Computed values

Co7Hf [P-6m2, #187] by PBEsol+DMFT => electronic specific-heat coefficient γ 61.992 mJ/(mol K²)